Simulation summary

crystal & space group & theory & remark & result \\
\hline
monoclinic VOF$_{2}$ & Cc & r²SCAN+U & - & total spin moment per formula unit 0.00 μB \\
ThBiSb & P4/nmm & vdW-DF-cx & - & net moment 0.00 μB/formula unit \\
cubic V$_{3}$CoGaN & P2$_{1}$3 & DFT (r2SCAN) & - & magnetic moment per formula unit 1.54 μB \\
orthorhombic Y$_{2}$Ge$_{5}$ & Pmmn & DFT (r2SCAN) & - & magnetic moment 0.00 μB/formula unit \\
ilmenite-type NiMnO3 & R-3 & r²SCAN+U & - & net magnetic moment per f.u. 1.0 μB \\
rhombohedral Hf$_{2}$InC & R$\bar{3}$m & DFT (r2SCAN) & - & magnetic moment 0.00 μB per formula unit \\
hexagonal Co$_{4}$RuNi & P$\bar{6}$m2 & PBEsol+SOC & another spin order may be lower & total spin moment 6.46 μB per formula unit \\
orthorhombic InS & - & HSE06+D3 & - & magnetic moment 0.00 μB/formula unit \\
rhombohedral Ba$_{4}$CoRe$_{2}$O$_{12}$ & R$\bar{3}$m & r²SCAN+U & - & net magnetic moment 3.00 μB per formula unit \\
trigonal SrCo$_{2}$(PO$_{4}$)$_{2}$ & P$\bar{3}$ & r²SCAN+U & - & magnetic moment 0.00 μB/formula unit \\
tetragonal Co$_{2}$Ni$_{7}$PtPd$_{2}$ & I4mm & DFT (r2SCAN) & another spin order may be lower & magnetic moment 10.29 μB/formula unit \\
hexagonal Th$_{7}$Co$_{3}$ & P6$_{3}$mc & r²SCAN+rVV10 & - & net magnetic moment 0.00 μB/formula unit \\
NaLa4FeO8 & Cmmm & PBE+U & - & magnetic moment per formula unit 0.00 μB \\
tetragonal ZnCrO$_{4}$ & I$\bar{4}$ & DFT (r2SCAN) & - & total magnetic moment 0.00 μB/formula unit \\
Ti2TaCN2 & Immm & DFT (r2SCAN) & - & total magnetic moment per formula unit 0.00 μB \\
monoclinic SnTcSb$_{10}$As$_{12}$Te$_{36}$ & Pm & r²SCAN+rVV10 & - & net magnetic moment 0.00 μB/formula unit \\
monoclinic CoPdFe$_{6}$Pt$_{2}$Ni$_{6}$ & Cm & hybrid DFT (HSE06) & another spin order may be lower & magnetic moment 27.08 μB/formula unit \\
cubic Co$_{2}$Si & Fm$\bar{3}$m & optB86b-vdW & doubtful & net moment per formula unit 0.31 μB \\
NiPd6Hg5 & P4/mmm & DFT (r2SCAN) & - & total magnetic moment 0.00 μB per formula unit \\
monoclinic Au$_{6}$Ga$_{5}$ & Cm & DFT (r2SCAN) & - & net magnetic moment 0.00 μB/formula unit \\
tetragonal Cs$_{2}$KCrBrCl$_{5}$ & I4mm & DD-r²SCANH & another spin order may be lower & total spin moment 3.0 μB per formula unit \\
triclinic Cu$_{4}$CoSnSiS$_{7}$ & P1 & MS1 & not the ground state & total magnetic moment per formula unit 3.00 μB \\
TlNiAlF6 & P312 & WC & - & total spin moment per formula unit 2.00 μB \\
monoclinic Li$_{4}$Mg$_{3}$HgHf$_{2}$O$_{10}$ & C2 & DFT (r2SCAN) & - & net magnetic moment per f.u. 0.00 μB \\
rhombohedral Cs$_{3}$C$_{8}$ & R$\bar{3}$m & DFT (r2SCAN) & - & magnetic moment 0.00 μB per formula unit \\
ZrTa2ReOs2 & P-3m1 & DFT (r2SCAN) & - & total spin moment 0.00 μB per formula unit \\
orthorhombic ZrSnTe$_{3}$ & Pnma & r²SCAN+rVV10 & - & total spin moment 0.00 μB/formula unit \\
tetragonal MnCu$_{14}$Al & P4/mmm & PBEsol+SOC & another spin order may be lower & net moment per formula unit 4.11 μB \\
ScAsO3 & R3m & r²SCAN+rVV10 & - & magnetic moment 0.00 μB per formula unit \\
trigonal ThHgSbP & P3m1 & hybrid DFT (HSE06) & - & total magnetic moment per formula unit 0.00 μB \\
VPt3 & Pm-3m & DFT (r2SCAN) & - & magnetic moment 1.38 μB/formula unit \\
triclinic Li$_{2}$PdF$_{4}$ & P$\bar{1}$ & vdW-DF-cx & - & net magnetic moment per f.u. 0.00 μB \\